Calculated properties

- SrPd₂Pt (No. 166): r²SCAN width of hyperbolic range 0.00 eV, mean interband ε2 from 800 to 2500 nm 40
- Mg3Zr5 (Pmm2): r²SCAN width of hyperbolic range 0.00 eV, mean interband ε2 from 800 to 2500 nm 50